We ran r2SCAN+U on Ba3PuNb2O9 [P-3m1] and found that its conventional cell volume (15 atoms) is 227.6 Å³ and its volume per atom is 15.17 Å³.
When BaNi2Si2 [I4/mmm] is calculated with r²SCAN, the cell volume V (Z = 2) is 194.6 Å³.
We ran PET-OMAD-S (machine-learned potential) on Sn₃SiGe₂C₆ [Cm] and found that its cell volume is 327.1 Å³ and its number of atoms in the cell is 24.
When AuTaO₄ [P2/c] is calculated with SevenNet-0 (machine-learned potential), the conventional cell volume (12 atoms) is 163.9 Å³ and the volume per atom is 13.66 Å³.
When CaAs [P6̄2m] is calculated with r2SCAN+rVV10, the unit cell volume (Z = 6) is 312.5 Å³.
We ran r2SCAN+D3(BJ) on C₆Cl₄S₄ [P2₁/c] and found that its unit cell volume is 559.4 Å³ and its number of formula units Z is 2.
We ran r²SCAN on TeO2 [C2] and found that its unit cell volume is 191.0 Å³, its number of atoms in the cell is 12 and its volume per atom is 15.92 Å³.
We ran GGA-PBEsol on SrAs [P6̄2m] and found that its conventional cell volume is 359.5 Å³ and its number of atoms in the cell is 12.
When rutile-type cobalt(II) fluoride is calculated with SevenNet-l3i5 (machine-learned potential), the conventional cell volume is 72.90 Å³ and the number of formula units Z is 2.
When SrPtGa [P2₁3] is calculated with GGA-PBEsol, the cell volume is 296.0 Å³, the number of atoms in the cell is 12 and the volume per atom is 24.67 Å³.
When Si₂CGe [P4̄m2] is calculated with GFN1-xTB (tight binding), the unit cell volume is 130.1 Å³ and the number of atoms in the cell is 8.
We ran r2SCAN+rVV10 on zinc blende copper(I) iodide and found that its unit-cell volume is 213.9 Å³ and its number of atoms in the cell is 8.
We ran MACE-MPA-0 (machine-learned potential) on Cd₂MnS₃ [Imm2] and found that its unit-cell volume (12 atoms) is 298.0 Å³.
When ordered Cs₀.₂₅Rb₀.₂₅K₀.₅Cl [P2/m] is calculated with r²SCAN, the unit-cell volume (8 atoms) is 281.7 Å³.
We ran GFN1-xTB (tight binding) on GaP (gallium phosphide) [P6₃/mmc] (remark: doubtful: it relaxed to a cell whose proportions differ from the given one's by over 8%) and found that its unit-cell volume is 122.8 Å³ and its number of atoms in the cell is 4.
We ran r2SCAN+rVV10 on CuGaGeP₃ [Pnnm] and found that its unit cell volume (24 atoms) is 455.8 Å³.
We ran GGA-PBEsol on Fe₁₄CoCd [Cmmm] and found that its conventional cell volume (32 atoms) is 366.4 Å³.
When Ba₄RhAg₃ [R3̄m] is calculated with vdW-DF-C09, the unit-cell volume (hexagonal axes, 24 atoms) is 710.1 Å³.
When CoCu₄ [R3̄m] is calculated with GGA-PBEsol, the volume of the unit cell (hexagonal axes, 15 atoms) is 166.8 Å³.
We ran LDA on K₂CdI₂F₂ [I4/mmm] and found that its unit-cell volume (14 atoms) is 342.4 Å³ and its volume per atom is 24.46 Å³.
We ran r²SCAN on cubic silicon diarsenide and found that its unit cell volume is 222.0 Å³ and its number of atoms in the cell is 12.
When α-Sn [Fd-3m] is calculated with SevenNet-0 (machine-learned potential), the volume of the conventional unit cell (8 atoms) is 293.1 Å³.
We ran r²SCAN on CoGe₇ [R3̄m] and found that its unit cell volume (hexagonal axes) is 974.9 Å³ and its number of atoms in the cell is 48.
When AuCu₃Sn₄ [P2/m] is calculated with MACE-MPA-0 (machine-learned potential), the unit cell volume (Z = 1) is 164.4 Å³.